DFT results

Task: estimate the DFT (PBEsol) result for Tb3PS2 in Immm.
Answer: volume of the unit cell 253.9 Å³ and number of atoms in the cell 12

Task: estimate the r2SCAN-L result for MgPdZn2 in I4/mmm.
Answer: volume of the unit cell (Z = 2) 120.1 Å³ and volume per atom 15.01 Å³